DFT results

We ran PET-OMat-S (machine-learned potential) on BaSrTi2O6 (space group Cm) and found that its volume of the unit cell (20 atoms) is 258.8 Å³ and its volume per atom is 12.94 Å³.
When tetragonal BiLuTe (space group P4/nmm, #129) is calculated with r2SCAN+rVV10, the cell volume is 170.0 Å³, the number of atoms in the cell is 6 and the volume per atom is 28.34 Å³.
We ran PBEsol on tetragonal Hf$_2$GeC (space group P4/mmm, #123) and found that its volume of the unit cell is 63.30 Å³ and its number of formula units Z is 1.
We ran HSE06 on tetragonal In$_4$YN$_5$ (space group I$\bar{4}$m2, #119) and found that its cell volume (Z = 2) is 319.6 Å³.
We ran PET-OMat-S (machine-learned potential) on triclinic In$_4$SiGeS$_{10}$ (space group P1, #1) and found that its cell volume V is 468.6 Å³, its number of formula units Z is 1 and its volume per atom is 29.29 Å³.
When tetragonal TaSbSe$_5$ (space group I4mm, #107) is calculated with MACE-MPA-0 (machine-learned potential), the unit cell volume is 663.0 Å³ and the number of formula units Z is 2.
When rhombohedral ErDy$_3$Tl$_4$S$_8$ (space group R$\bar{3}$m, #166) is calculated with r2SCAN+rVV10, the cell volume V (hexagonal axes, 48 atoms) is 1224 Å³ and the volume per atom is 25.51 Å³.
We ran optB88-vdW on tetragonal Si$_5$C (space group I$\bar{4}$m2, #119) and found that its unit cell volume (12 atoms) is 201.0 Å³.
We ran PBEsol on BaTiNb2O8 (space group P-3m1) and found that its conventional cell volume is 200.5 Å³ and its number of atoms in the cell is 12.
We ran r2SCAN+rVV10 on monoclinic ZnCdCuTe$_3$ (space group C2/m, #12) and found that its cell volume V is 671.5 Å³, its number of atoms in the cell is 24 and its volume per atom is 27.98 Å³.
When Ti2RhGa2 (space group P4/mbm) is calculated with r2SCAN, the cell volume (10 atoms) is 153.9 Å³ and the volume per atom is 15.39 Å³.
When orthorhombic ZrGa$_2$NiN$_4$ (space group Pmmm, #47) is calculated with r2SCAN, the cell volume V (80 atoms) is 1000 Å³.